First-principles data

Calculations on Sn2CSi (space group P-4m2) with PET-MAD-S 1.6 (machine-learned potential) yield a cell volume (4 atoms) of 84.72 Å³ and a volume per atom of 21.18 Å³.
With SCAN, we obtain for AgAlTe2 (silver aluminum ditelluride) (space group I-42d) a unit-cell volume (16 atoms) of 483.8 Å³.
With r2SCAN, we obtain for Heusler Pd2MnSb (space group Fm-3m) a unit cell volume of 267.0 Å³ and a number of formula units Z of 4.
With PBEsol, we obtain for the V-Al-Sn compound V6AlSn (space group Amm2) a cell volume of 226.6 Å³ and a number of formula units Z of 2.
Calculations on the Ti-Zn-Bi compound Ti6ZnBi (space group Pm-3) with r2SCAN yield a cell volume V (Z = 1) of 140.1 Å³.
Calculations on the Sc-Zn-Al compound Sc3Zn3Al2 (space group Cmcm) with r2SCAN yield a cell volume V of 586.9 Å³ and a number of formula units Z of 4.
Calculations on cadmium mercury sulfide (Cd3Hg2S5) (space group Imm2) with CHGNet 0.3.0+D3(BJ) (machine-learned potential) yield a volume of the unit cell (20 atoms) of 511.4 Å³ and a volume per atom of 25.57 Å³.
With PET-OMat-S (machine-learned potential), we obtain for Li3CaMnP3 (space group R-3) a conventional cell volume (hexagonal axes) of 864.0 Å³ and a number of formula units Z of 6.
With LDA, we obtain for Sb (elemental antimony) (space group Pm-3m) a conventional cell volume (1 atom) of 27.91 Å³ and a volume per atom of 27.91 Å³.
Calculations on zirconium molybdenum nickel germanide (ZrMoNi2Ge4) (space group P4mm) with MACE-MPA-0 (machine-learned potential) yield a unit cell volume (Z = 1) of 124.4 Å³.
Calculations on antifluorite sodium monoxide with PBEsol yield a unit cell volume of 168.4 Å³, a number of formula units Z of 4 and a volume per atom of 14.03 Å³.
Calculations on Y4BS3 (space group Cmmm) with r2SCAN+rVV10 yield a conventional cell volume of 332.2 Å³ and a number of formula units Z of 2.
Calculations on K3PdO2 (space group C2/m) with r2SCAN yield a unit cell volume (12 atoms) of 262.0 Å³ and a volume per atom of 21.83 Å³.
With WC, we obtain for κ-Fe3AlC (space group Pm-3m) a cell volume (Z = 1) of 51.65 Å³.
With r2SCAN+rVV10, we obtain for InAlSb2 (space group P-4m2) a unit-cell volume (4 atoms) of 127.0 Å³.
With r2SCAN, we obtain for MgZnGe2O6 (space group C2/c) a volume of the unit cell of 441.9 Å³ and a number of formula units Z of 4.
Calculations on CaAu2SiS4 (space group I222) with PBEsol (remark: doubtful: it relaxed to a cell whose proportions differ from the given one's by over 8%) yield a unit cell volume (Z = 2) of 354.5 Å³.
Calculations on magnesium mercury cadmium sulfide (MgHgCd2S4) (space group Pmn2_1) with r2SCAN+rVV10 yield a unit cell volume of 392.0 Å³ and a number of atoms in the cell of 16.
With PBEsol, we obtain for B2 TiAl (space group Pm-3m) a volume of the unit cell of 31.45 Å³, a number of atoms in the cell of 2 and a volume per atom of 15.72 Å³.
With GFN1-xTB (tight binding), we obtain for Pb5SeTe4 (space group C2/m) a unit-cell volume of 583.2 Å³ and a number of formula units Z of 2.
Calculations on N (elemental nitrogen) (space group Cmcm) with HSE06+D3 yield a conventional cell volume of 170.2 Å³, a number of atoms in the cell of 8 and a volume per atom of 21.28 Å³.
Calculations on Tl2PtCl6 (space group Fm-3m) with r2SCAN yield a unit-cell volume (Z = 4) of 954.2 Å³.
With LDA, we obtain for the Ca-In-Pd compound CaIn3Pd4 (space group Im-3m) a unit cell volume (Z = 2) of 277.6 Å³.
With PET-OMat-S+D3(BJ) (machine-learned potential), we obtain for GaAlAsSb (space group R3m) a cell volume (hexagonal axes) of 312.7 Å³, a number of formula units Z of 3 and a volume per atom of 26.06 Å³.